Computed values

Q: What does hybrid DFT (HSE06) give for a complex of a vacant O site and interstitial H (Va_O–H_i) in α-quartz SiO2 (remark: shallow levels aren't counted)?
A: The lowest stable q is -1 e.

Task: estimate the hybrid DFT (HSE06) result for a Mg dopant on a Ti site (MgTi) in antiferrodistortive TiSrO3 (remark: sensitive to the host's soft mode; the perfect host can distort, which the reference lacks; shallow levels aren't counted).
Answer: lowest stable q -2 e

Q: What does hybrid DFT (HSE06) give for a complex of a N dopant on a P site and a S dopant on a P site (NP–SP) in cubic GaP (remark: the host may rearrange around N_P–S_P(-1); shallow levels aren't counted)?
A: The lowest stable q is -1 e.

Task: estimate the hybrid DFT (HSE06) result for a complex of a Zn dopant on a Ga site and a vacant Ga site (ZnGa–VGa) in zinc-blende GaSb (remark: shallow levels aren't counted).
Answer: lowest stable q -4 e

Task: estimate the hybrid DFT (HSE06) result for Sr on Hf's site in HfZrO4 [Pc] (an ordered alloy) (remark: shallow levels aren't counted).
Answer: lowest stable q -2 e

Task: estimate the hybrid DFT (HSE06) result for a complex of a B dopant on a Be site and a vacant Be site (BBe–VBe) in alpha-BeO (remark: some electrons of B_Be–v_Be(-5) may be the host's own; B_Be–v_Be(-5) may not be converged; shallow levels aren't counted).
Answer: lowest stable q -5 e

Task: estimate the hybrid DFT (HSE06) result for a P dopant on a Si site (PSi) in sinoite (Si2N2O) (remark: some electrons of P_Si(-3) may be the host's own; shallow levels aren't counted).
Answer: lowest stable q -3 e

Q: What does hybrid DFT (HSE06) give for a complex of a N dopant on an O site and a native Ga interstitial (N_O–Ga_i) in β-Ga2O3 [#12] (remark: shallow levels aren't counted)?
A: The lowest stable q is 0 e.